First-principles data

1. AgCu3In4Te8 in P1: r2SCAN+SOC (remark: The undoped crystal's own electrons and holes change the coefficient by 10 μV/K or more up to 10¹⁸ per cm³ at 600 K and up to 10¹⁹ at 900 K, and the second set's often at heavier doping and lower temperature too. Those values, of which some even have their sign reversed, hang on the gap, and on giving electrons and holes the same relaxation time. r2SCAN usually makes a gap too narrow. HSE06 gives these bands a gap of 0.75 eV) relaxation-time-normalized electrical conductivity of the undoped crystal along its most conductive axis at 300 K 0.0031 ×10¹⁸ per Ω m s, relaxation-time-normalized electrical conductivity of the undoped crystal along its most conductive axis at 600 K 0.14 ×10¹⁸ per Ω m s, relaxation-time-normalized electrical conductivity of the undoped crystal along its most conductive axis at 900 K 0.61 ×10¹⁸ per Ω m s, σ_2/τ (undoped, 300 K) 0.0031 ×10¹⁸ per Ω m s, σ_2/τ (undoped, 600 K) 0.14 ×10¹⁸ per Ω m s, σ_2/τ (undoped, 900 K) 0.60 ×10¹⁸ per Ω m s
2. BaAl2Si2 in Pnma: HSE06+SOC σ_aa/τ at zero doping and T = 300 K 11 ×10¹⁸ per Ω m s, σ_aa/τ at zero doping and T = 600 K 13 ×10¹⁸ per Ω m s, σ_aa/τ at zero doping and T = 900 K 15 ×10¹⁸ per Ω m s, relaxation-time-normalized electrical conductivity of the undoped crystal parallel to the b axis at 300 K 23 ×10¹⁸ per Ω m s, relaxation-time-normalized electrical conductivity of the undoped crystal parallel to the b axis at 600 K 29 ×10¹⁸ per Ω m s, relaxation-time-normalized electrical conductivity of the undoped crystal parallel to the b axis at 900 K 36 ×10¹⁸ per Ω m s
3. SnBi4Te7 in P-3m1, #164: r2SCAN+SOC (remark: The undoped crystal's own electrons and holes change the coefficient by 10 μV/K or more up to 10¹⁹ per cm³ at 300 K, up to 10²⁰ at 600 K and up to 10²⁰ at 900 K, and the second set's often at heavier doping and lower temperature too. Those values, of which some even have their sign reversed, hang on the gap, and on giving electrons and holes the same relaxation time. r2SCAN usually makes a gap too narrow. HSE06 gives these bands a gap of 0.06 eV) σ_aa/τ at zero doping and T = 300 K 1.7 ×10¹⁸ per Ω m s, σ_aa/τ at zero doping and T = 600 K 5.2 ×10¹⁸ per Ω m s, σ_aa/τ at zero doping and T = 900 K 9.1 ×10¹⁸ per Ω m s
4. SnTi2 in P63/mmc, #194: r2SCAN+SOC (remark: The undoped crystal's own electrons and holes change the coefficient by 10 μV/K or more up to 10²¹ per cm³ at 300 K, up to 10²¹ at 600 K and up to 10²¹ at 900 K, and the second set's often at heavier doping and lower temperature too. Those values hang on the overlap, and on giving electrons and holes the same relaxation time. HSE06 gives these bands no gap) intrinsic σ/τ at 300 K 42 ×10¹⁸ per Ω m s, intrinsic σ/τ at 600 K 62 ×10¹⁸ per Ω m s, intrinsic σ/τ at 900 K 82 ×10¹⁸ per Ω m s
5. Mo3TlTe3 in P63/m, #176: HSE06+SOC σ_aa/τ at zero doping and T = 300 K 1.0 ×10¹⁸ per Ω m s, σ_aa/τ at zero doping and T = 600 K 1.1 ×10¹⁸ per Ω m s, σ_aa/τ at zero doping and T = 900 K 1.1 ×10¹⁸ per Ω m s, intrinsic σ/τ along c at 300 K 140 ×10¹⁸ per Ω m s, intrinsic σ/τ along c at 600 K 150 ×10¹⁸ per Ω m s, intrinsic σ/τ along c at 900 K 160 ×10¹⁸ per Ω m s
6. Cu6La4CaS10 in P-1, #2: r2SCAN+SOC relaxation-time-normalized electrical conductivity of the undoped crystal along its most conductive axis at 900 K 0.00014 ×10¹⁸ per Ω m s, σ_2/τ (undoped, 900 K) 0.00013 ×10¹⁸ per Ω m s, σ_3/τ (undoped, 900 K) 0.00011 ×10¹⁸ per Ω m s
7. SnPtSe4 in P2/m, #10: HSE06+SOC intrinsic σ/τ at 600 K 0.0027 ×10¹⁸ per Ω m s, intrinsic σ/τ at 900 K 0.077 ×10¹⁸ per Ω m s
8. AgGaTeS in Cc: HSE06+SOC intrinsic σ/τ at 900 K 0.00021 ×10¹⁸ per Ω m s
9. AuYSrSe3 in P21/m, #11: HSE06+SOC relaxation-time-normalized electrical conductivity of the undoped crystal along its most conductive axis at 600 K 0.0015 ×10¹⁸ per Ω m s, relaxation-time-normalized electrical conductivity of the undoped crystal along its most conductive axis at 900 K 0.048 ×10¹⁸ per Ω m s, σ_2/τ (undoped, 600 K) 0.00097 ×10¹⁸ per Ω m s, σ_2/τ (undoped, 900 K) 0.033 ×10¹⁸ per Ω m s, σ_3/τ (undoped, 600 K) 6.2e-05 ×10¹⁸ per Ω m s, σ_3/τ (undoped, 900 K) 0.0015 ×10¹⁸ per Ω m s
10. SnP2S6 in R3, #146: r2SCAN+SOC intrinsic σ/τ at 900 K 0.00067 ×10¹⁸ per Ω m s
11. Sc2Te3 in C2/m: HSE06+SOC intrinsic σ/τ at 300 K 0.021 ×10¹⁸ per Ω m s, intrinsic σ/τ at 600 K 0.56 ×10¹⁸ per Ω m s, intrinsic σ/τ at 900 K 2.1 ×10¹⁸ per Ω m s
12. BeGeSb2 in I-42d, #122: r2SCAN+SOC (remark: The undoped crystal's own electrons and holes change the coefficient by 10 μV/K or more up to 10¹⁹ per cm³ at 300 K, up to 10¹⁹ at 600 K and up to 10²⁰ at 900 K, and the second set's often at heavier doping and lower temperature too. Those values hang on the gap, and on giving electrons and holes the same relaxation time. r2SCAN usually makes a gap too narrow. HSE06 gives these bands a gap of 0.36 eV) σ_aa/τ at zero doping and T = 300 K 0.75 ×10¹⁸ per Ω m s, σ_aa/τ at zero doping and T = 600 K 2.7 ×10¹⁸ per Ω m s, σ_aa/τ at zero doping and T = 900 K 5.6 ×10¹⁸ per Ω m s, intrinsic σ/τ along c at 300 K 0.53 ×10¹⁸ per Ω m s, intrinsic σ/τ along c at 600 K 1.9 ×10¹⁸ per Ω m s, intrinsic σ/τ along c at 900 K 4.1 ×10¹⁸ per Ω m s
13. CaBaAs2 in P-6m2, #187: r2SCAN+SOC (remark: The undoped crystal's own electrons and holes change the coefficient by 10 μV/K or more up to 10¹⁸ per cm³ at 300 K, up to 10¹⁹ at 600 K and up to 10²⁰ at 900 K, and the second set's often at heavier doping and lower temperature too. Those values, of which some even have their sign reversed, hang on the gap, and on giving electrons and holes the same relaxation time. r2SCAN usually makes a gap too narrow. HSE06 gives these bands a gap of 0.44 eV) σ_aa/τ at zero doping and T = 300 K 0.039 ×10¹⁸ per Ω m s, σ_aa/τ at zero doping and T = 600 K 0.41 ×10¹⁸ per Ω m s, σ_aa/τ at zero doping and T = 900 K 1.2 ×10¹⁸ per Ω m s, intrinsic σ/τ along c at 300 K 0.18 ×10¹⁸ per Ω m s, intrinsic σ/τ along c at 600 K 2.0 ×10¹⁸ per Ω m s, intrinsic σ/τ along c at 900 K 6.1 ×10¹⁸ per Ω m s
14. Cu2Mg2Ba3P4 in P-3m1, #164: HSE06+SOC σ_aa/τ at zero doping and T = 600 K 0.013 ×10¹⁸ per Ω m s, σ_aa/τ at zero doping and T = 900 K 0.22 ×10¹⁸ per Ω m s
15. Al2Ca3Ge2 in Immm, #71: HSE06+SOC intrinsic σ/τ at 300 K 160 ×10¹⁸ per Ω m s, intrinsic σ/τ at 600 K 160 ×10¹⁸ per Ω m s, intrinsic σ/τ at 900 K 150 ×10¹⁸ per Ω m s
16. WSr2N3 in P-1, #2: r2SCAN+SOC (remark: The undoped crystal's own electrons and holes change the coefficient by 10 μV/K or more up to 10¹⁹ per cm³ at 900 K, and the second set's often at heavier doping and lower temperature too. Those values, of which some even have their sign reversed, hang on the gap, and on giving electrons and holes the same relaxation time. r2SCAN usually makes a gap too narrow. HSE06 gives these bands a gap of 1.71 eV) intrinsic σ/τ at 600 K 0.00021 ×10¹⁸ per Ω m s, intrinsic σ/τ at 900 K 0.014 ×10¹⁸ per Ω m s
17. In2CuAgS4 in I-4, #82: r2SCAN+SOC (remark: The undoped crystal's own electrons and holes change the coefficient by 10 μV/K or more up to 10¹⁹ per cm³ at 600 K and up to 10¹⁹ at 900 K, and the second set's often at heavier doping and lower temperature too. Those values, of which some even have their sign reversed, hang on the gap, and on giving electrons and holes the same relaxation time. r2SCAN usually makes a gap too narrow. HSE06 gives these bands a gap of 1.26 eV) σ_aa/τ at zero doping and T = 300 K 0.00036 ×10¹⁸ per Ω m s, σ_aa/τ at zero doping and T = 600 K 0.076 ×10¹⁸ per Ω m s, σ_aa/τ at zero doping and T = 900 K 0.56 ×10¹⁸ per Ω m s, intrinsic σ/τ along c at 300 K 0.00039 ×10¹⁸ per Ω m s, intrinsic σ/τ along c at 600 K 0.079 ×10¹⁸ per Ω m s, intrinsic σ/τ along c at 900 K 0.58 ×10¹⁸ per Ω m s
18. InBiTe in Pnma, #62: r2SCAN+SOC (remark: The undoped crystal's own electrons and holes change the coefficient by 10 μV/K or more up to 10¹⁹ per cm³ at 600 K and up to 10²⁰ at 900 K, and the second set's often at heavier doping and lower temperature too. Those values, of which some even have their sign reversed, hang on the gap, and on giving electrons and holes the same relaxation time. r2SCAN usually makes a gap too narrow. HSE06 gives these bands a gap of 0.37 eV) σ_aa/τ at zero doping and T = 300 K 0.019 ×10¹⁸ per Ω m s, σ_aa/τ at zero doping and T = 600 K 0.71 ×10¹⁸ per Ω m s, σ_aa/τ at zero doping and T = 900 K 2.7 ×10¹⁸ per Ω m s, relaxation-time-normalized electrical conductivity of the undoped crystal parallel to the b axis at 300 K 0.0093 ×10¹⁸ per Ω m s, relaxation-time-normalized electrical conductivity of the undoped crystal parallel to the b axis at 600 K 0.46 ×10¹⁸ per Ω m s, relaxation-time-normalized electrical conductivity of the undoped crystal parallel to the b axis at 900 K 2.3 ×10¹⁸ per Ω m s
19. TiSc3Ag3S8 in R-3m, #166: r2SCAN+SOC (remark: The undoped crystal's own electrons and holes change the coefficient by 10 μV/K or more up to 10¹⁹ per cm³ at 900 K, and the second set's often at heavier doping and lower temperature too. Those values hang on the gap, and on giving electrons and holes the same relaxation time. r2SCAN usually makes a gap too narrow. HSE06 gives these bands a gap of 1.61 eV) σ_aa/τ at zero doping and T = 600 K 0.0038 ×10¹⁸ per Ω m s, σ_aa/τ at zero doping and T = 900 K 0.12 ×10¹⁸ per Ω m s, intrinsic σ/τ along c at 600 K 0.0033 ×10¹⁸ per Ω m s, intrinsic σ/τ along c at 900 K 0.11 ×10¹⁸ per Ω m s
20. Bi2Pd2HfMg in I-42d, #122: r2SCAN+SOC (remark: The undoped crystal's own electrons and holes change the coefficient by 10 μV/K or more up to 10¹⁹ per cm³ at 300 K, up to 10²⁰ at 600 K and up to 10²⁰ at 900 K, and the second set's often at heavier doping and lower temperature too. Those values hang on the overlap, and on giving electrons and holes the same relaxation time. HSE06 gives these bands no gap) σ_aa/τ at zero doping and T = 300 K 2.4 ×10¹⁸ per Ω m s, σ_aa/τ at zero doping and T = 600 K 4.7 ×10¹⁸ per Ω m s, σ_aa/τ at zero doping and T = 900 K 8.1 ×10¹⁸ per Ω m s, intrinsic σ/τ along c at 300 K 1.2 ×10¹⁸ per Ω m s, intrinsic σ/τ along c at 600 K 3.8 ×10¹⁸ per Ω m s, intrinsic σ/τ along c at 900 K 7.3 ×10¹⁸ per Ω m s
21. AlAuTe2 in Pccm, #49: r2SCAN+SOC intrinsic σ/τ at 600 K 9e-05 ×10¹⁸ per Ω m s, intrinsic σ/τ at 900 K 0.0054 ×10¹⁸ per Ω m s
22. Ag3NSeO3 in R3c: r2SCAN+SOC (remark: The undoped crystal's own electrons and holes change the coefficient by 10 μV/K or more up to 10¹⁹ per cm³ at 900 K, and the second set's often at heavier doping and lower temperature too. Those values, of which some even have their sign reversed, hang on the gap, and on giving electrons and holes the same relaxation time. r2SCAN usually makes a gap too narrow. HSE06 gives these bands a gap of 1.84 eV) intrinsic σ/τ at 600 K 0.0015 ×10¹⁸ per Ω m s, intrinsic σ/τ at 900 K 0.051 ×10¹⁸ per Ω m s
23. AuAgP3 in C2/m, #12: HSE06+SOC intrinsic σ/τ at 300 K 2.8e-05 ×10¹⁸ per Ω m s, intrinsic σ/τ at 600 K 0.016 ×10¹⁸ per Ω m s, intrinsic σ/τ at 900 K 0.18 ×10¹⁸ per Ω m s
24. Hg2SnSiP4 in I-4: HSE06+SOC intrinsic σ/τ at 900 K 0.0042 ×10¹⁸ per Ω m s